When Ag<sub>8</sub>Zn in I4/mmm, #139 is calculated with r²SCAN, the ε′(633 nm) is -19 and the imaginary dielectric function ε<sub>2</sub>(633 nm) is 2.0.
We ran GGA-PBEsol on zinc selenide (ZnSe) in R3m, #160 (on the lattice of ZnS) and found that its lowest zone-center optical phonon frequency (negative if imaginary) is 26.84 cm⁻¹, its one-third of the trace of the high-frequency dielectric tensor is 7.124, its directionally averaged long-wavelength refractive index is 2.669 and its linear birefringence (e-ray index minus o-ray index) is 0.022. Experimentally, unstrained ZnSe (F-43m) has a refractive index of 2.4 (infrared). Experimentally, unstrained ZnSe (cubic, F-43m) has an electronic permittivity of 5.9.